* manganese cobalt boride (MnCo2B4) in Immm, No. 71: r2SCAN with spin-orbit coupling, self-consistent self-consistent r2SCAN magnetocrystalline anisotropy constant K 0.39 MJ/m³, magnetocrystalline anisotropy energy (MAE) per magnetic atom from self-consistent r²SCAN calculations 0.130 meV